Q: What does DFT-r2SCAN give for tetragonal LaGdIr₂P₂O₂ (P4mm, No. 99)?
A: The magnetic moment is 0.00 μB/atom.

Task: estimate the r²SCAN+D4 result for GeSeS (Pc, monoclinic).
Answer: atomic volume 26.5 Å³/atom

Task: estimate the DFT-PBEsol result for the (100) surface of Mn5Al (Cmmm) (7.8 Å film) (remark: doubtful).
Answer: magnetic moment 0.50 μB/atom

Task: estimate the SOGGA11 result for Li$_2$RhO$_2$F (P$\bar{3}$m1, trigonal) (remark: without LO-TO splitting).
Answer: top zone-centre optical mode 582 cm-1

Q: What does DFT-r2SCAN give for NaCdIn$_2$ (Cmcm, orthorhombic)?
A: The plasma energy is 4.67 eV, the Fermi velocity v$_F$ (rms) is 9.61 ×10⁵ m/s, the ρ$_0$ × λ is 22.6 ×10⁻¹⁶ Ω m², the ω$_p$,min is 4.06 eV, the max. plasma freq. is 5.20 eV and the resistivity scaling figure of merit ρλ for the best axis is 18.7 ×10⁻¹⁶ Ω m².

Task: estimate the DFT-r2SCAN result for BaMgIrAl$_2$ (P4/mmm, tetragonal).
Answer: lightness in the CIE L*a*b* color space 72, a* (CIELAB colour) -2, CIELAB b* -2 and C* 3

Q: What does DFT-r2SCAN give for SrMg$_{11}$Pd (C2/m, monoclinic) (remark: metallic, and in good metals electrons carry most of the heat)?
A: The Pugh's ductility index (B/G) is 2.16, the v$_l$ is 5.10 km/s, the transverse acoustic velocity is 2.73 km/s, the Debye velocity is 3.05 km/s, the Debye characteristic temperature is 318 K and the minimum lattice contribution to the thermal conductivity is 0.72 W/(m K).

Q: What does DFT-PBEsol give for Bi2S3 (Pccn) (+1.6% biaxial strain in the (001) plane) (remark: doubtful)?
A: The harmonic mean of the directional hole effective masses is 1.097 m₀.

Q: What does HSE06 + SOC give for holes in ScVO$_4$ (Cmcm, orthorhombic)?
A: The S at carrier concentration 1e+18 cm⁻³ and T = 300 K is 721 uV/K, the S at carrier concentration 1e+19 cm⁻³ and T = 300 K is 522 uV/K, the S at carrier concentration 1e+20 cm⁻³ and T = 300 K is 324 uV/K and the S at carrier concentration 1e+21 cm⁻³ and T = 300 K is 129 uV/K.

Task: estimate the r²SCAN with HSE06 band edges result for N on the Ga site (NGa) in Ga$_{27}$As$_{26}$N (P1, triclinic) (position 1a, x/a = 0.26, y/b = 0.52, z/c = 0.93) (remark: further charges may be stable).
Answer: emission FWHM at 300 K for electron capture in charge state +1 0.19 eV

Q: What does MACE-MPA-0 (machine-learned potential) give for InSi$_2$ (R$\bar{3}$m, rhombohedral)?
A: The lowest zone-centre optic mode frequency (negative when imaginary) is 34.57 cm-1.

Q: What does DFT-r2SCAN give for ordered Ba$_{0.5}$Sr$_{0.5}$Zn (Pmc2$_1$, orthorhombic)?
A: The asymmetry parameter η of the Ba EFG tensor is 0.30 and the asymmetry parameter η of the Sr EFG tensor is 0.48.

Task: estimate the DFT-PBEsol result for C54 TiGe$_2$ (Fddd, orthorhombic).
Answer: G-modulus 94 GPa and Young's modulus E 225 GPa

Q: What does DFT-r2SCAN give for Sn$_2$Nb$_2$O$_7$ pyrochlore?
A: The tin electric field gradient (V$_{zz}$) is -24.2 ×10²¹ V/m², the asymmetry parameter η of the Sn EFG tensor is 0.00, the niobium electric field gradient (V$_{zz}$) is 0.46 ×10²¹ V/m², the asymmetry parameter η of the Nb EFG tensor is 0.00, the unsigned quadrupole coupling constant (QCC) of Nb is 3.54 MHz and the highest Nb NQR frequency is 0.591 MHz.

Task: estimate the DFT-r2SCAN result for Sc$_3$NS$_2$ (P$\bar{3}$m1, trigonal).
Answer: worst-axis ρ$_{0λ}$ 15.3 ×10⁻¹⁶ Ω m²

Task: estimate the DFT-r2SCAN result for Pd$_6$Te (R$\bar{3}$m, rhombohedral) (remark: elastically unstable).
Answer: C$_{11}$ 241 GPa, C$_{12}$ 138 GPa, C$_{13}$ 102 GPa, C$_{33}$ 277 GPa, C$_{44}$ 19.5 GPa and C$_{14}$ 36.4 GPa

Q: What does r²SCAN+rVV10 give for an IrO$_2$(100)/tetragonal GeO$_2$(110) stack, lattice match 3?
A: The minimum distance across the interface d$_{min}$ is 2.22 Å and the interfacial dipole energy is 0.338 eV.

Task: estimate the PBEsol+DMFT at 600 K with a fixed double counting result for Zr2V2C3 (C2/m) (double counting: fixed, bands: pbesol, kelvin: 600).
Answer: percentage of magnetic-ion-derived states at the poorer edge of the DMFT gap E$_g$, reported as 0 if E$_g$ is zero or set by a wide band 0.00 %

Task: estimate the DFT-r2SCAN result for Y$_2$Zn$_2$Al$_3$ (Cmcm, orthorhombic).
Answer: electron occupation of the 4d subshell per yttrium atom 2.3, band center ε_4d − E$_F$ of occupied Y states -1.87 eV, electron occupation of the 3d subshell per zinc atom 9.9, band center ε_3d − E$_F$ of occupied Zn states -7.58 eV, electron occupation of the 3p subshell per aluminum atom 2.7 and band center ε_3p − E$_F$ of occupied Al states -2.38 eV

Q: What does HSE12s give for Y$_2$Si$_2$O$_7$ (Fd$\bar{3}$m, cubic) (uniaxially strained by +0.5% along [110])?
A: The theoretical E$_g$^dir is 7.162 eV.

Task: estimate the DFT-r2SCAN result for FeCoPt$_2$ (P4/mmm, tetragonal).
Answer: formation energy -0.29 eV atom⁻¹

Q: What does r²SCAN+rVV10 give for SrIn$_2$SnBi$_2$ (Pmc2$_1$, orthorhombic)?
A: The electron occupation of the 5s subshell per indium atom is 1.6, the band center ε_5s − E$_F$ of occupied In states is -4.59 eV, the electron occupation of the 5p subshell per indium atom is 1.6, the electron occupation of the 5s subshell per tin atom is 1.7, the band center ε_5s − E$_F$ of occupied Sn states is -6.90 eV and the electron occupation of the 5p subshell per tin atom is 2.5.

Q: What does r²SCAN with HSE06 band edges give for Al substituting for C (AlC) in 8H-SiC (Wyck. 2b, frac. coords. 1/3 2/3 0.22) (remark: further charges may be stable)?
A: The E(0/1-) - E$_{VBM}$ is 1.96 eV and the E$_{CBM}$ - E(0/1-) is 0.69 eV.
When SiC (6H, P63mc) is measured, the defect level above the valence band is 239 meV, or 0.239 eV (for Al, shallow acceptor) and the defect level above the valence band is 220 meV, or 0.22 eV (for Al, acceptor).

Task: estimate the DFT-r2SCAN result for Y$_4$PtIn (F$\bar{4}$3m, cubic).
Answer: density of states at the Fermi level with spin-orbit coupling 0.83 per eV per atom

Q: What does DFT-r2SCAN give for ScMgGe$_2$ (P4/mmm, tetragonal)?
A: The formation energy is -0.43 eV atom⁻¹.

Task: estimate the TPSS result for W$_2$Sn$_3$S$_3$Se$_7$ (P3m1, trigonal).
Answer: D(E) averaged from about 0.4 eV below to about 0.4 eV above E$_F$ 0.292 states/eV per atom

Q: What does DFT-r2SCAN give for BaSnB$_{12}$ (Fm$\bar{3}$m, cubic)?
A: The electron occupation of the 2p subshell per boron atom is 2.5 and the occupied B 2p band center relative to the valence band maximum is -4.32 eV.

Task: estimate the DFT-r2SCAN result for CaMgPt (P-62m).
Answer: electron occupation of the 5d subshell per platinum atom 9.6 and band center ε_5d − E$_F$ of occupied Pt states -3.10 eV

Task: estimate the DFT-r2SCAN result for Cd2MnTe3 (Imm2).
Answer: magnetic moment 0.00 μB/atom

Task: estimate the rev-vdW-DF2 result for ordered InAs$_{0.75}$Sb$_{0.25}$ (R3m, rhombohedral).
Answer: lowest zone-centre optic mode frequency (negative when imaginary) 27.58 cm-1

Q: What does DFT-HSE06 give for interstitial N in Sr(SCN)2 (C2/c)?
A: The E(1+/0) - E$_{VBM}$ is 1.42 eV and the E$_{CBM}$ - E(1+/0) is 3.59 eV.

Task: estimate the DFT-r2SCAN result for Cs$_3$AsO$_4$ (Pnma, orthorhombic).
Answer: specific heat c$_v$ at 298 K 0.311 J g⁻¹ K⁻¹